MgB9N (R-3m), Mg 2p core level, reference: magnesium, in space group 194 / DFT (r2SCAN) / EB referred to the valence-band maximum (VBM): 50.84 eV / binding energy shift ΔEB: 1.34 eV / ΔBE (initial-state contribution): -0.06 eV / screening contribution to ΔEB: 1.40 eV
CaLa2TiO6 (P21/c) / DFT (r2SCAN) / enthalpy of formation: -3.6 eV atom⁻¹
L12 Fe3Ga (Pm-3m), (221) surface / DFT (r2SCAN) / surface energy γ: 2.2 J/m²
Sr5CaSe6(131) (C2/m), top layer Sr5CaSe6, then Sr5CaSe6, from the bulk band edges / hybrid DFT (HSE06) / surface ionization potential (IP): 5.1 eV